tetradymite (Bi14Te13S8) was studied in r²SCAN+rVV10, where its hull distance equals 17 meV atom⁻¹, its E_coh per atom equals 2.98 eV per atom, its mass per unit volume equals 7.23 g cm⁻³ and its SOC-corrected formation energy equals -0.239 eV per atom.

CsLa2CuSe3S [Cmcm] was studied in r²SCAN+rVV10 shifted to the HSE06 gap, where its RI at 589 nm (along a) equals 2.66, its refractive index along the b axis at 589 nm equals 2.54 and its n (E ∥ c, λ = 589 nm) equals 2.70.

A Ti interstitial in calcium titanium oxide CaTi2O5 [Pbam] (Δμ at the growth limit of lowest defect ΔH_f) was studied in r²SCAN with HSE06 band edges (remark: further charges may be stable), where its formation energy at the VBM for charge state +4 equals -11.28 eV, its formation energy at the VBM for charge state +3 equals -8.46 eV and its formation energy at the VBM for charge state +2 equals -5.24 eV.

La3MgIr8 intermetallic [R3m] was studied in r2SCAN, where its calculated band gap equals 0.0 eV.

Within r²SCAN+D3(BJ)-ATM, Cs4H4SeS3 [Cm] (remark: doubtful: it includes the strain energy of another functional's geometry) is found to have a ΔH_mix relative to CsHS (P21/m) and CsHSe (P21/m) of 1.781 meV atom⁻¹.

A neutral La-on-Zn antisite (4-fold site) in LaZn3Si [I4mm] (25-atom cell, from the pure elements) was studied in HSE06 (remark: doubtful: it includes the strain energy of another functional's geometry), where its defect formation energy equals 2.4 eV.

C9H10HoNO9 [P-1] was studied in r²SCAN+rVV10, where its hole effective mass at 19° from [110] equals 40 m_0 and its hole effective mass at 10° from [1−10] equals 47 m_0.

silver nitrate (AgNO3) [R-3c] was studied in r²SCAN shifted to the HSE06 gap, where its direct optical absorption onset E_onset at 1 μm⁻¹ equals 3.55 eV, its calculated absorption onset relative to the band gap equals 0.18 eV, its direct optical absorption onset E_onset at 10 μm⁻¹ equals 3.94 eV, its direct-transition absorption coefficient α(589 nm) equals 0.00 per μm and its maximum theoretical PV efficiency for a 0.5-micrometer-thick absorber (direct absorption only) equals 1.1 %.

Within PBEsol, CdZn7S7Se [P3m1] is found to have a wavenumber of the lowest-lying optical phonon at the Brillouin zone centre (negative if imaginary) of 26.40 cm⁻¹.

RbRaBi intermetallic [P63/mmc] was studied in r²SCAN+rVV10, where its principal EFG component V_zz at the Bi site equals -3.34 ×10²¹ V/m², its asymmetry parameter of the electric field gradient at Bi equals 0.00, its Bi quadrupolar coupling constant C_Q (absolute value) equals 34.1 MHz and its max. NQR freq. (Bi) equals 5.68 MHz.

Within r2SCAN, a Mo3Si contact on ZnTe(110) is found to have an interface energy E_int of 1.90 J/m^2.

CoAu2Zn8 [Immm] was studied in r2SCAN, where its unsigned on-site spin magnetic moment (Co, w/ SOC) equals 1.48 μB.